We ran r²SCAN+SOC on CoRuZnSn [F$\bar{4}$3m] and found that its MCA constant is 0.24 MJ/m³ and its E$_{MCA}$ is 0.086 meV per magnetic atom.

When AlB2-type niobium diboride (+1.6% (10$\bar{1}$0) biaxial strain, out-of-plane dimension fixed) is calculated with r²SCAN, the near-Fermi-level density of states (DOS, window half-width ≈ 0.2 eV) is 0.347 states/eV per atom, the Fermi velocity averaged over the Fermi surface is 8.233 10⁵ m/s, the E(ε) − E(0) is 10.19 meV/atom and the ⟨σ$_{∥}$⟩ (tension positive) is 10.66 GPa.

When rocksalt lead(II) telluride [Fm$\bar{3}$m] is calculated with HSE06+SOC, the intrinsic σ/τ at room temperature is 0.045 ×10¹⁸ per Ω m s, the intrinsic σ/τ at 600 K is 0.91 ×10¹⁸ per Ω m s and the intrinsic σ/τ at 900 K is 3.6 ×10¹⁸ per Ω m s.

When BaRu2O6 [P-31m] is calculated with r²SCAN, the volume per atom is 14.9 Å³/atom.

When Na$_{3}$Gd(CO$_{3}$)$_{3}$ [Ama2] is calculated with r²SCAN, the volume magnetization μ$_{0M}$ is 0.42 T.

We ran r²SCAN and r²SCAN+rVV10 on BaSrMgSbP [Cmc2$_{1}$] and found that its refractive index for light polarized along the a axis is 2.833, its n (E ∥ b) is 2.806 and its index of refraction for c-polarized light is 2.853.

We ran r²SCAN on Co$_{2}$Pd$_{3}$ [R$\bar{3}$m] and found that its shear modulus is 69 GPa and its modulus of elasticity in tension is 182 GPa.

We ran r²SCAN+rVV10 on Na$_{3}$Ce$_{3}$PuS$_{8}$ [R$\bar{3}$m] and found that its Ce atomic magnetic moment μ(Ce) is 0.83 μB and its Pu atomic magnetic moment μ(Pu) is 4.40 μB.

When a random alloy of Cd$_{x}$Pb$_{1-x}$S (x = 0.625) [P6$_{3}$/mmc] is calculated with r²SCAN+rVV10 (remark: The cell didn't keep the structure that is given, since the atoms of one kind of site moved 0.66 Å together, its atoms lie 0.49 Å (rms) from their sites and it was strained by 34%, so its values are those of a distorted form), the mixing enthalpy ΔH$_{mix}$ is -10.8 meV/atom, the interaction parameter Ω is -0.093 eV per shared site, the ρ is 6.70 g/cm3 and the V/V$_{Vegard}$ − 1 is -7.4 %.

We ran r²SCAN+rVV10 with HSE06 band edges on orthorhombic PtO$_{2}$(100) on a cubic RuSi(100) substrate and found that its valence band discontinuity ΔE$_{v}$ (positive if higher in the film) is -0.86 eV and its conduction band discontinuity ΔE$_{c}$ (positive if higher in the film) is 0.55 eV.

We ran r²SCAN+rVV10 on Ba$_{2}$YMg$_{2}$Bi$_{4}$ [C2/m] and found that its ħω_p (intraband, unscreened) is 2.34 eV, its unscreened plasma energy (minimum over polarisation directions) is 0.46 eV, its energy of the lowest-lying plasmon is 10.62 eV, its solar absorptance α$_{s}$ (opaque) is 59 %, its fraction of daylight transmitted by a 10-nm-thick film is 29 % and its energy width ΔE of the hyperbolic window is 0.62 eV.

When the (40-1) surface of AgCuTiTe3 [C2/m] (ending in AgTe over Te, from the bulk band edges) is calculated with r²SCAN+rVV10, the surface electron affinity χ is 4.54 eV.